Calculated properties

PET-MAD-S 1.6 (machine-learned potential) gives MgK2ZnH4F2 (I4/mmm, No. 139) a volume of the conventional unit cell of 248.6 Å³ and a number of formula units Z of 2.
RPBE gives In$_3$B$_5$C (Amm2) a volume of the conventional unit cell of 242.0 Å³, a number of formula units Z of 2 and a volume per atom of 13.45 Å³.
r²SCAN gives AlN (F-43m) a volume of the conventional unit cell of 83.44 Å³, a number of formula units Z of 4 and a volume per atom of 10.43 Å³.
SevenNet-0 (machine-learned potential) gives Mn$_2$ZrO$_6$ (P-31m) (remark: not the ground state) a volume of the conventional unit cell (9 atoms) of 97.87 Å³.
GGA-PBEsol predicts that InNaO (F-43m) has a volume of the conventional unit cell of 216.3 Å³, a number of atoms in the cell of 12 and a volume per atom of 18.02 Å³.
HSEsol gives PtMo (P4/nmm) a volume of the conventional unit cell (Z = 2) of 59.44 Å³.
HSE06 predicts that Ga$_2$Ca (P6/mmm) (remark: doubtful: it relaxed to a cell whose proportions differ from the given one's by over 8%) has a volume of the conventional unit cell of 69.97 Å³ and a number of formula units Z of 1.
PET-MAD-S 1.6 (machine-learned potential) predicts that Sc2GaAlN4 (Imm2) has a volume of the conventional unit cell of 326.4 Å³ and a number of formula units Z of 4.
r2SCAN+SOC predicts that Zn$_4$SrSi$_3$ (P4/mmm) has a volume of the conventional unit cell (Z = 1) of 144.6 Å³ and a volume per atom of 18.07 Å³.
SevenNet-l3i5 (machine-learned potential) gives Cu3CaTe4 (P-43m) a volume of the conventional unit cell (8 atoms) of 212.6 Å³.
rSCAN gives Mo$_3$As (Pm-3n) a volume of the conventional unit cell (8 atoms) of 120.3 Å³.
SG4 predicts that Pd$_4$TaW (P4/mmm) has a volume of the conventional unit cell (Z = 1) of 90.46 Å³.
r2SCAN+rVV10 gives Cu2SiTe3 (Fdd2) a volume of the conventional unit cell of 2458 Å³ and a number of formula units Z of 16.
HSE06 predicts that BiAgBaSe$_3$ (Cmcm) has a volume of the conventional unit cell (Z = 4) of 671.5 Å³.
r²SCAN predicts that Hf$_2$CS (R3m) has a volume of the conventional unit cell (hexagonal axes) of 178.1 Å³ and a number of formula units Z of 3.
r2SCAN+D3(BJ) gives C$_{28}$H$_{14}$O$_6$ (P2$_1$/c) a volume of the conventional unit cell of 929.9 Å³ and a number of atoms in the cell of 96.
SevenNet-l3i5 (machine-learned potential) gives GaInZrSc (P4mm) (remark: doubtful: it relaxed to a cell whose proportions differ from the given one's by over 8%) a volume of the conventional unit cell of 83.09 Å³, a number of formula units Z of 1 and a volume per atom of 20.77 Å³.
EAM (force field) gives CuAl7 (R-3m) a volume of the conventional unit cell (hexagonal axes, Z = 3) of 385.6 Å³ and a volume per atom of 16.06 Å³.
GGA-PBEsol predicts that CuNi$_4$ (R-3m) has a volume of the conventional unit cell (hexagonal axes) of 158.1 Å³ and a number of formula units Z of 3.
r²SCAN predicts that In$_5$TaS$_2$ (P-6m2) has a volume of the conventional unit cell of 189.9 Å³ and a number of formula units Z of 1.
GGA-PBEsol predicts that SiGe2 (Pnnm) has a volume of the conventional unit cell (6 atoms) of 107.0 Å³.
GGA-PBEsol gives Al$_3$BN$_2$Sb$_2$ (Cm) a volume of the conventional unit cell (16 atoms) of 254.0 Å³.
GGA-PBEsol predicts that ZnCdSeTe (R3m) has a volume of the conventional unit cell (hexagonal axes) of 334.3 Å³ and a number of formula units Z of 3.
r²SCAN gives CaGe3 (Cmcm) a volume of the conventional unit cell (16 atoms) of 351.0 Å³ and a volume per atom of 21.94 Å³.